| compound | space group | case | method | result | expt. |
|---|---|---|---|---|---|
| monoclinic Hf1 Se4 Sn1 | C2/m, No. 12 | at T = 300 K | r2SCAN+rVV10 | κph 2.9 W/mK; phonon thermal conductivity of the isotopically pure crystal 2.9 W/mK; phonon thermal conductivity for a grain size of 100 nm 1.8 W/mK; thermal diffusivity due to phonons 1.9 mm²/s; CV 1.51 MJ/(m³ K); specific-heat-weighted anharmonic phonon linewidth in percent of frequency 4.2 | - |
| monoclinic Ba2 Ni3 O8 | C2/m, No. 12 | at T = 300 K | r2SCAN+U | lattice thermal conductivity along the a axis 6.9 W/mK; κ_lat (b axis) 8.8 W/mK; lattice thermal conductivity along [001] 11 W/mK | - |
| zircon-type ScAsO₄ | I4₁/amd, No. 141 | at T = 300 K | r²SCAN | lattice thermal conductivity along the a axis 9.3 W/mK; κ_lat (b axis) 9.3 W/mK; lattice thermal conductivity along [001] 11 W/mK | - |
| orthorhombic AgInS₂ | - | at T = 300 K | r²SCAN | κph 0.91 W/mK; phonon thermal conductivity of the isotopically pure crystal 0.92 W/mK; phonon thermal conductivity for a grain size of 100 nm 0.66 W/mK; thermal diffusivity due to phonons 0.59 mm²/s; CV 1.56 MJ/(m³ K); specific-heat-weighted anharmonic phonon linewidth in percent of frequency 2.9 | - |
| orthorhombic S3 Y2 | Pnma, No. 62 | at T = 600 K | r²SCAN | lattice thermal conductivity along the a axis 1.6 W/mK; κ_lat (b axis) 2.4 W/mK; lattice thermal conductivity along [001] 1.7 W/mK | - |
| rhombohedral Ag1 C2 Fe1 O6 | R3̄, No. 148 | at T = 600 K | r2SCAN+U | κph 1.8 W/mK; phonon thermal conductivity of the isotopically pure crystal 1.8 W/mK; phonon thermal conductivity for a grain size of 100 nm 1.6 W/mK; thermal diffusivity due to phonons 0.56 mm²/s; CV 3.18 MJ/(m³ K); specific-heat-weighted anharmonic phonon linewidth in percent of frequency 5.4 | - |
| orthorhombic Ca1 O3 Zr1 | Cmcm, No. 63 | at T = 300 K | r²SCAN | lattice thermal conductivity along the a axis 12 W/mK; κ_lat (b axis) 3.6 W/mK; lattice thermal conductivity along [001] 5.8 W/mK | Ca1 O3 Zr1 (Pnma): thermal conductivity 4.6 W/(m K) (commercial dielectric ceramic grade) |